DFT results

Task: estimate the DFT-PBEsol result for CuSnO2 (space group I4mm).
Answer: unit cell volume 122.9 Å³ and number of atoms in the cell 8

Task: estimate the r²SCAN+rVV10 result for AuIrBr$_{4}$ (space group C2/c, #15).
Answer: unit cell volume (Z = 4) 747.6 Å³

Task: estimate the rVV10 result for HfGeTi$_{2}$O$_{8}$ (space group Pmm2, #25).
Answer: cell volume V 136.7 Å³ and number of atoms in the cell 12

Q: What does DFT-PBEsol give for La$_{2}$AuCu (space group P4/mmm, #123)?
A: The unit-cell volume (4 atoms) is 97.31 Å³ and the volume per atom is 24.33 Å³.

Q: What does DFT (r2SCAN) give for BaYCuCoO$_{5}$ (space group P4mm, #99)?
A: The conventional cell volume (Z = 1) is 113.3 Å³ and the volume per atom is 12.59 Å³.

Q: What does DFT-PBEsol give for LaSc2S3 (space group P-3m1)?
A: The volume of the unit cell (Z = 1) is 115.8 Å³.

Task: estimate the hybrid DFT (HSE06) result for epsilon-Ti2N (space group P42/mnm).
Answer: unit cell volume 72.39 Å³ and number of formula units Z 2

Task: estimate the DFT (r2SCAN) result for Zr$_{3}$O$_{2}$ (space group R$\bar{3}$c, #167).
Answer: unit cell volume (hexagonal axes) 431.4 Å³, number of atoms in the cell 30 and volume per atom 14.38 Å³